Calculated properties

Compound; Space group; Method; Total e–ph coupling constant; Partial λ of the lowest three phonon branches relative to λ_tot [%]; Critical temperature for superconductivity with the 4f electrons treated as nonmagnetic [K]; SC transition temperature including gap anisotropy in the absence of 4f moments [K]; McMillan Tc neglecting 4f magnetic moments [K]; Allen–Dynes Tc neglecting 4f magnetic moments [K]
cubic Nd4MgIr; No. 216; r2SCAN meta-GGA; 0.53; 10; 0.77; 0.81; 0.88; 0.90